First-principles data

## Sr3Al5P in P-62m
DFT (r2SCAN) results
magnetic moment: 0.00 μB per formula unit

## MgHfZr2N4 in P42/mmc
DFT (r2SCAN) results
total spin moment: 0.00 μB per formula unit

## Sn6SiO8 in F-43m
DFT (r2SCAN) results
magnetic moment per formula unit: 0.00 μB

## La2TiAu4O2 in P21/m
DFT (r2SCAN) results
net magnetic moment: 0.00 μB per formula unit

## Ni6Be2H3 in P4/mmm
DFT (r2SCAN) results
magnetic moment: 0.00 μB per formula unit

## ScSbTe in Pnma
r2SCAN+rVV10 results
net moment: 0.00 μB/formula unit

## Y2NiRh3Ge4 in P-4m2
DFT (r2SCAN) results
magnetic moment per formula unit: 0.96 μB

## YbMgO2 in R-3m
DFT (LDA) results
magnetic moment per formula unit: 0.00 μB

## MnAlSn in P4/nmm
TASK results
remark: other calculations of this phase find no net moment
magnetic moment: 3.07 μB per formula unit

## TiTcAl6 in P4/mmm
DFT (r2SCAN) results
remark: the magnetic order is undecided
magnetic moment: 0.00 μB/formula unit

## P3O5F3 in P1
r2SCAN+D4 results
net moment per formula unit: 0.00 μB

## ZrTaC2 in R-3m
DFT (r2SCAN) results
total spin moment per formula unit: 0.00 μB

## IrNO2F6 in Cmmm
rev-vdW-DF2 results
remark: other calculations of this phase find no net moment
net magnetic moment: 2.0 μB per formula unit

## CoNi14Pd in Amm2
DFT (r2SCAN) results
total magnetic moment per formula unit: 12.57 μB

## Sr8V6O19 in C2
r2SCAN+U results
total spin moment: 0.00 μB/formula unit

## PtFe2Pd in P4/mmm
DFT (r2SCAN) results
magnetic moment per formula unit: 7.10 μB